Task: estimate the r²SCAN+rVV10 result for AuO2Rb5Te (space group P4/mmm).
Answer: volume of the unit cell 297.8 Å³, number of formula units Z 1 and volume per atom 33.09 Å³